DFT results

| compound | space group | functional | result |
|---|---|---|---|
| lead(II) oxide | Pmn21, no. 31 | DFT-LDA | unit cell volume (Z = 2) 70.76 Å³; volume per atom 17.69 Å³ |
| Al2VO4 | Imma, no. 74 | GGA-PBE | unit cell volume 281.4 Å³; number of formula units Z 4 |
| RuGa2 | Fddd, no. 70 | r²SCAN+D3 | unit cell volume 331.0 Å³; number of formula units Z 8 |
| CuAl2SbSe2 | Cmc21, no. 36 | r²SCAN | unit cell volume (Z = 4) 578.4 Å³ |